Computed values

Formula & Symmetry & Method & Result \\
\hline
tetragonal CdAuSc & P4/mmm, No. 123 & OFR2 & conventional cell volume (6 atoms) 114.9 Å³; volume per atom 19.16 Å³ \\
CaZrPt6B & P4mm & PET-OMat-S (machine-learned potential) & conventional cell volume 146.8 Å³; number of atoms in the cell 9 \\